Computed values

Formula & Space group & Theory & Result \\
\hline
Hf2Ge & I4/mcm, #140 & r2SCAN meta-GGA & cell volume 229.1 Å³; number of formula units Z 4; volume per atom 19.09 Å³ \\
ScGaAlN3 & P3m1, #156 & PET-MAD-S 1.6 (machine-learned potential) & cell volume (Z = 1) 57.75 Å³ \\
Hf5ZrO6 & P-6 & HSE06 hybrid DFT & cell volume (12 atoms) 149.8 Å³ \\
K3Ca2SbO6 & Fddd & MACE-MPA-0+D3(BJ) (machine-learned potential) & cell volume 1438 Å³; number of atoms in the cell 96 \\
Bi2MgTe4 & C2/m, #12 & r²SCAN+rVV10 & cell volume 462.1 Å³; number of formula units Z 2 \\
double perovskite Cs2AgInBr6 & Fm-3m & HSEsol & cell volume 1304 Å³; number of formula units Z 4 \\
NaSr2TaS6 & Fm-3m & SevenNet-l3i5 (machine-learned potential) & cell volume 1001 Å³; number of atoms in the cell 40 \\
Cu2AsCl6 & C2/c, #15 & r²SCAN+U+rVV10 & cell volume 854.3 Å³; number of atoms in the cell 36; volume per atom 23.73 Å³ \\
IrCuMg4 & P4/mmm, #123 & OFR2 & cell volume 118.1 Å³; number of atoms in the cell 6; volume per atom 19.69 Å³ \\
NaAlGe & P4/nmm, #129 & DFT-LDA & cell volume 121.2 Å³; number of atoms in the cell 6 \\
Cu16Mg8GeSi8Se23S8 & Cm & r²SCANh & cell volume 2707 Å³; number of atoms in the cell 128 \\
ScTiReC3 & P-6m2, #187 & r2SCAN meta-GGA & cell volume 127.0 Å³; number of atoms in the cell 12 \\
TiAu2Cd & Fm-3m, #225 & r2SCAN meta-GGA & cell volume (Z = 4) 282.2 Å³ \\
RbPb2Br5 & I4/mcm, #140 & HSEsol & cell volume 1024 Å³; number of atoms in the cell 32; volume per atom 31.99 Å³ \\
Ta4Ni7Al4 & P-43m, #215 & r2SCAN meta-GGA & cell volume (15 atoms) 204.1 Å³ \\
GdScS3 & Pnma, #62 & r2SCAN meta-GGA & cell volume 416.8 Å³; number of formula units Z 4; volume per atom 20.84 Å³ \\